First-principles data

## CuNiCoFeO₄ (P2₁/m)
r2SCAN+U results
volume of the conventional unit cell: 350.4 Å³
number of atoms in the cell: 32

## SrAuAs (P6₃/mmc)
PBE results
volume of the unit cell (6 atoms): 152.3 Å³

## FrCrSe₂ (R3m)
r2SCAN results
unit-cell volume (hexagonal axes): 327.1 Å³
number of atoms in the cell: 12

## Cu2BiAlOSe3 (P1)
r2SCAN results
unit cell volume (Z = 1): 163.9 Å³

## W₂Ru₃Ir₃ (Amm2)
r2SCAN results
unit-cell volume (Z = 2): 227.4 Å³

## In₂SiGeO₇ (Imma)
PBE results
volume of the conventional unit cell (44 atoms): 457.9 Å³
volume per atom: 10.41 Å³

## YHfZr₂ (P4/mmm)
HSE06 results
unit cell volume (Z = 1): 100.0 Å³

## sodium diselenide (P6₃/mmc)
r2SCAN+rVV10 results
unit cell volume: 197.7 Å³
number of formula units Z: 2

## NaLiSO (P3m1)
SevenNet-0 (machine-learned potential) results
unit cell volume (Z = 2): 131.6 Å³
volume per atom: 16.45 Å³

## lutetium hydroxide (P1)
r2SCAN+D4 results
unit cell volume (7 atoms): 68.74 Å³

## ZrTaSnS₆ (P3m1)
LDA results
cell volume V (9 atoms): 181.8 Å³

## In4SnGeS2 (I-4)
HISS results
cell volume: 460.5 Å³
number of formula units Z: 2

## Sn₃Zn₃SeTe₅ (P2/m)
LDA results
unit cell volume: 308.1 Å³
number of formula units Z: 1

## Rb₂Ra₂S₃ (C2/m)
r2SCAN+D4 results
unit cell volume (Z = 2): 603.5 Å³

## LiTl₂CuCl₄ (Fddd)
r2SCAN+rVV10 results
volume of the conventional unit cell: 1562 Å³
number of formula units Z: 8

## AuSbAsI (R3m)
PET-MAD-S 1.6 (machine-learned potential) results
volume of the conventional unit cell (hexagonal axes): 342.8 Å³
number of formula units Z: 3
volume per atom: 28.57 Å³

## BaPb₂BrF₅ (P4/mmm)
r2SCAN+rVV10 results
cell volume (9 atoms): 166.9 Å³

## Na₂PbGeCl₆ (R3)
LDA results
volume of the unit cell (hexagonal axes): 743.6 Å³
number of formula units Z: 3
volume per atom: 24.79 Å³

## Y2Sn3Sb (I41/amd)
r2SCAN+rVV10 results
unit cell volume: 631.0 Å³
number of atoms in the cell: 24
volume per atom: 26.29 Å³

## Fe3V5O16 (P2)
r2SCAN+U results
unit cell volume (Z = 1): 237.8 Å³

## RbAuZn (P4/nmm)
r2SCAN results
volume of the unit cell: 169.9 Å³
number of formula units Z: 2

## Cu21SiGe2 (Immm)
r2SCAN results
cell volume (48 atoms): 563.8 Å³
volume per atom: 11.75 Å³

## Sc₃AlO₆ (R3)
TPSS results
cell volume V (hexagonal axes): 328.6 Å³
number of atoms in the cell: 30

## InAl3P4 (Pmc21)
r2SCAN results
unit cell volume: 347.4 Å³
number of formula units Z: 2